DFT results

- rhombohedral BaSb₂B₂O₇ in #155: r2SCAN meta-GGA rms displacement at 298 K (O, c) 0.109 Å, rms displacement at 298 K (O, perpendicular to c) 0.113 Å
- rhombohedral Pd₂₀Te₇ in #148: r2SCAN meta-GGA rms displacement at 298 K (Pd, c) 0.124 Å, rms displacement at 298 K (Pd, perpendicular to c) 0.120 Å, rms displacement at 298 K (Te, c) 0.094 Å, rms displacement at 298 K (Te, perpendicular to c) 0.100 Å
- arsenopyrite-type RuSbS: r2SCAN meta-GGA rms displacement at 298 K (Ru, a) 0.052 Å, rms displacement at 298 K (Ru, b) 0.053 Å, rms displacement at 298 K (Ru, c) 0.052 Å, rms displacement at 298 K (Sb, a) 0.061 Å, rms displacement at 298 K (Sb, b) 0.059 Å, rms displacement at 298 K (Sb, c) 0.061 Å
- orthorhombic Ba₃Se₂S in #71: r2SCAN+rVV10 rms displacement at 298 K (S, a) 0.105 Å, rms displacement at 298 K (S, b) 0.113 Å, rms displacement at 298 K (S, c) 0.106 Å
- rhombohedral AgYTeS in #166: r2SCAN+rVV10 rms displacement at 298 K (S, c) 0.094 Å, rms displacement at 298 K (S, perpendicular to c) 0.100 Å
- triclinic ScKHBP₂O₉ in #2: r2SCAN meta-GGA rms displacement at 298 K (K, a) 0.115 Å, rms displacement at 298 K (K, b) 0.139 Å, rms displacement at 298 K (K, c) 0.140 Å, rms displacement at 298 K (Sc, a) 0.074 Å, rms displacement at 298 K (Sc, b) 0.080 Å, rms displacement at 298 K (Sc, c) 0.080 Å
- BaNi(PO4)2 in P-3: r2SCAN+U rms displacement at 298 K (Ba, c) 0.097 Å, rms displacement at 298 K (Ba, perpendicular to c) 0.086 Å, rms displacement at 298 K (Ni, c) 0.066 Å, rms displacement at 298 K (Ni, perpendicular to c) 0.054 Å, rms displacement at 298 K (P, c) 0.070 Å, rms displacement at 298 K (P, perpendicular to c) 0.061 Å
- SrTaF7 in P21/m: r2SCAN meta-GGA rms displacement at 298 K (Sr, a) 0.101 Å, rms displacement at 298 K (Sr, b) 0.094 Å, rms displacement at 298 K (Sr, c) 0.087 Å, rms displacement at 298 K (Ta, a) 0.079 Å, rms displacement at 298 K (Ta, b) 0.083 Å, rms displacement at 298 K (Ta, c) 0.078 Å
- rhombohedral Sn₂Ru₃Nb₂ in #160: r2SCAN meta-GGA rms displacement at 298 K (Nb, c) 0.060 Å, rms displacement at 298 K (Nb, perpendicular to c) 0.060 Å, rms displacement at 298 K (Ru, c) 0.057 Å, rms displacement at 298 K (Ru, perpendicular to c) 0.057 Å, rms displacement at 298 K (Sn, c) 0.064 Å, rms displacement at 298 K (Sn, perpendicular to c) 0.062 Å
- ThFeAsN in P4/nmm: r2SCAN meta-GGA rms displacement at 298 K (Th, perpendicular to c) 0.067 Å, rms displacement at 298 K (Fe, c) 0.096 Å, rms displacement at 298 K (Fe, perpendicular to c) 0.093 Å, rms displacement at 298 K (As, c) 0.094 Å, rms displacement at 298 K (As, perpendicular to c) 0.088 Å
- tetragonal FeCu₂SiS₄ in #121: r2SCAN meta-GGA rms displacement at 298 K (S, c) 0.090 Å, rms displacement at 298 K (S, perpendicular to c) 0.090 Å
- monoclinic NbMnBa₂O₆ in #15: r2SCAN+U rms displacement at 298 K (Ba, a) 0.073 Å, rms displacement at 298 K (Ba, b) 0.075 Å, rms displacement at 298 K (Ba, c) 0.074 Å, rms displacement at 298 K (Mn, a) 0.058 Å, rms displacement at 298 K (Mn, b) 0.064 Å, rms displacement at 298 K (Mn, c) 0.058 Å